Simulation summary

According to DFT (PBEsol), Co2Al (P-3m1) has a total spin moment of 2.02 μB per formula unit. At the MS2 level, Y3MnAl3Ge2 (P-62m) (remark: other calculations of this phase find no net moment) shows a total spin moment of 2.01 μB per formula unit. At the r2SCAN meta-GGA level, NaScS2 (R-3m) shows a total spin moment of 0.00 μB per formula unit. According to r2SCAN+U, MnScVO5 (C2/c) has a total spin moment of 0.00 μB per formula unit. At the PBE+U level, TiRuFe2O6 (R3) shows a total spin moment of 0.00 μB per formula unit. According to DFT (PBE), brucite magnesium hydroxide has a total spin moment of 0.00 μB per formula unit. According to HSE06 hybrid DFT, ErCuO2 (P6_3/mmc) (remark: 4f moments left out) has a total spin moment of 0.00 μB per formula unit. At the r2SCAN+U+rVV10 level, Gd2MgMnO6 (R-3) shows a total spin moment of 0.00 μB per formula unit.